Calculated properties

formula, space group, functional, result
tetragonal tungsten trioxide, P4/nmm, DFT-PBEsol, conventional cell volume 111.5 Å³; number of atoms in the cell 8
PtPdAuIn, Pmm2, DFT-PBE, conventional cell volume (4 atoms) 68.93 Å³
SrCaCu(PO₄)₂, P1̄, DFT-r2SCAN, conventional cell volume (Z = 2) 325.0 Å³; volume per atom 12.50 Å³
Ca₃Mn₂CoRu₃Sb₆, F222, MACE-MPA-0 (machine-learned potential), conventional cell volume 1282 Å³; number of atoms in the cell 60
Ba₂UCrO₆, Fm3̄m, DFT-PBEsol, conventional cell volume (Z = 4) 559.4 Å³
LaCu2HgSi, I4mm, r2SCAN+SOC, conventional cell volume (10 atoms) 190.7 Å³
strontium peroxide, I4/mmm, DFT-r2SCAN, conventional cell volume 83.52 Å³; number of atoms in the cell 6; volume per atom 13.92 Å³
Nb₃B₂, P4/mbm, r2SCAN+rVV10, conventional cell volume 126.3 Å³; number of atoms in the cell 10
SnHf₂SiO₈, Cmm2, r2SCAN+rVV10, conventional cell volume 265.9 Å³; number of atoms in the cell 24
zirconium silicate, P2, DFT-PBE, conventional cell volume (18 atoms) 338.1 Å³
CaCdOSe, P63mc, DFT-PBEsol, conventional cell volume 163.9 Å³; number of atoms in the cell 8
ThGeTe, I4/mmm, DFT-r2SCAN, conventional cell volume 329.4 Å³; number of atoms in the cell 12
MnNiTe, R3m, SevenNet-0 (machine-learned potential), "conventional cell volume (hexagonal axes, Z = 3) 157.2 Å³"
Cu3P2Se8, P-3m1, r2SCAN+rVV10, conventional cell volume 312.0 Å³; number of atoms in the cell 13; volume per atom 24.00 Å³
Ca₂AgAlS₄, I4̄2m, DFT-r2SCAN, conventional cell volume 415.3 Å³; number of atoms in the cell 16; volume per atom 25.96 Å³
zirconium titanate, P2/c, PET-MAD-S 1.6 (machine-learned potential), conventional cell volume 154.3 Å³; number of atoms in the cell 12